formula	theory	electron barrier from the first layer into the second [eV]	hole barrier from the first layer into the second [eV]	calculated first layer's gap [eV]	calculated second layer's gap [eV]
Hg$_{0.25}$Zn$_{0.5625}$Cd$_{0.1875}$S$_{0.5625}$Se$_{0.25}$Te$_{0.1875}$/Zn$_x$Mg$_{1-x}$Se (x = 0.6875) heterojunction, strained to GaAs (001)	HSE06 with spin–orbit coupling	0.748	0.602	1.241	2.591